crystal; symmetry; method; remark; total spin moment per formula unit [μB]
MnZnTe2; Pnnm; DFT-PBE; another spin order may be lower; 3.28